Computed values

Pd2AuInSn (space group P3m1) | optB88-vdW | volume of the conventional unit cell (5 atoms) 99.82 Å³